First-principles data

At the r2SCAN level, RbErS2 (R-3m) shows a volume of the conventional unit cell (hexagonal axes) of 320.6 Å³ and a number of formula units Z of 3.
At the PET-OMat-S (machine-learned potential) level, InGa3Al2As6 (P3m1, no. 156) shows a volume of the conventional unit cell of 295.8 Å³ and a number of atoms in the cell of 12.
At the PBEsol level, FeCoPtRh (Pmmm, no. 47) shows a volume of the conventional unit cell of 51.38 Å³ and a number of atoms in the cell of 4.
At the LDA level, CaMg5Sb4 (P-3m1) shows a volume of the conventional unit cell of 258.7 Å³, a number of atoms in the cell of 10 and a volume per atom of 25.87 Å³.